With r²SCAN+rVV10, we obtain for CdHgMg2S4 in P-4m2 a unit cell volume of 190.7 Å³ and a number of formula units Z of 1.
With MACE-MPA-0+D3(BJ) (machine-learned potential), we obtain for Br2ClRb3 in P-3m1 a unit-cell volume (Z = 1) of 230.4 Å³.
With r²SCAN+U, we obtain for Ca4FeO5 in C2 a unit cell volume (Z = 4) of 519.6 Å³.
Calculations on O5Pd2TiTl in Cmmm with r2SCAN yield a unit-cell volume of 926.6 Å³ and a number of atoms in the cell of 72.
Calculations on alpha-AlLiO2 with PBEsol yield a unit-cell volume (hexagonal axes, 12 atoms) of 96.56 Å³.
Calculations on Cl6Cs3Ga in Fm-3m with WC yield a cell volume (Z = 4) of 1323 Å³.
With r²SCAN+D3(BJ)-ATM, we obtain for Al2AsSb in P3m1 a volume of the unit cell of 309.4 Å³ and a number of formula units Z of 3.
Calculations on BeCd2SeTe3Zn in Cm with r2SCAN yield a unit cell volume of 457.7 Å³ and a number of formula units Z of 2.
With MACE-MPA-0 (machine-learned potential), we obtain for B8Fe4Ni3Pd in Cm a unit cell volume (Z = 2) of 263.6 Å³.
Calculations on VRh2Ga in Fm-3m with LDA yield a cell volume (16 atoms) of 211.5 Å³.
Calculations on Ag2CuSr8 in Cm with r2SCAN yield a volume of the conventional unit cell of 928.0 Å³ and a number of atoms in the cell of 22.
With PBE, we obtain for BN in F-43m a volume of the conventional unit cell (8 atoms) of 47.60 Å³ and a volume per atom of 5.950 Å³.
Calculations on AlGe2La in P-3m1 with r2SCAN yield a unit cell volume of 184.3 Å³ and a number of formula units Z of 2.
With r2SCAN, we obtain for Cl2CsI2KPd in P2/m a volume of the conventional unit cell of 264.4 Å³ and a number of atoms in the cell of 7.
With PBEsol, we obtain for Ir2Pt in Immm a volume of the conventional unit cell of 86.28 Å³ and a number of formula units Z of 2.
Calculations on Ir6Zn5Ge in Cmmm with r2SCAN yield a unit cell volume (Z = 2) of 325.7 Å³.
With r²SCAN+rVV10, we obtain for AlDyO3 in P63cm a unit-cell volume of 346.8 Å³ and a number of atoms in the cell of 30.
Calculations on Hf2KLaO6 in Pmm2 with MACE-MPA-0 (machine-learned potential) yield a cell volume (10 atoms) of 141.2 Å³.
With r²SCAN+rVV10, we obtain for CsZrI3 in P63/mmc a unit cell volume of 392.6 Å³ and a number of atoms in the cell of 10.
Calculations on L12 Pt3Y with r²SCAN0 yield a cell volume (Z = 1) of 67.68 Å³.
With PET-OMat-S (machine-learned potential), we obtain for Al2Ga2NP3 in P3m1 a cell volume V of 145.6 Å³ and a number of formula units Z of 1.
With r2SCAN, we obtain for MnAlSi in P4/nmm a unit cell volume of 83.52 Å³, a number of formula units Z of 2 and a volume per atom of 13.92 Å³.
Calculations on Ga2PTi6 in P-62m with MS-PBEl yield a unit-cell volume (9 atoms) of 144.0 Å³.
Calculations on AlGaMg6 in P4/mmm with HSEsol yield a cell volume of 162.5 Å³ and a number of atoms in the cell of 8.
Calculations on Rh2As2TeSe in P21 with PBEsol yield a cell volume V of 220.6 Å³, a number of formula units Z of 2 and a volume per atom of 18.39 Å³.
With PBE, we obtain for AgGa2S4 in I4/mmm a cell volume V (Z = 2) of 315.2 Å³.
Calculations on Mo2V3 in I4/mmm with HSE06 yield a volume of the conventional unit cell of 138.5 Å³ and a number of formula units Z of 2.
With PET-OMat-S (machine-learned potential), we obtain for AuHf4Ir in P4/mmm a unit cell volume (6 atoms) of 118.5 Å³.
Calculations on Ag2GaInTi2 in P-6m2 with r2SCAN yield a volume of the conventional unit cell of 105.1 Å³ and a number of formula units Z of 1.
With r²SCAN+SOC, we obtain for Y2O3 in R3m a unit cell volume (hexagonal axes, 15 atoms) of 227.7 Å³.
Calculations on Ir6TaZr in Fm-3m with r2SCAN yield a unit-cell volume of 483.5 Å³, a number of formula units Z of 4 and a volume per atom of 15.11 Å³.
With PET-OMat-S (machine-learned potential), we obtain for Zr2Co2In in P4/mbm a volume of the conventional unit cell of 170.9 Å³ and a number of formula units Z of 2.